Formula  Symmetry  Method  Unit cell volume (Z = 2) [Å³]  Volume per atom [Å³]
Zr₂Ti₄Ag₃  I4/mmm  r2SCAN  330.3  18.35